First-principles data

| compound | symmetry | system | theory | M_tot(host cell + one Cu atom) − M_tot(host cell) [μ_B] |
|---|---|---|---|---|
| Ni2Pd | I4/mmm, #139 | interstitial copper atom (Cu_i) | r²SCAN | 0.60 |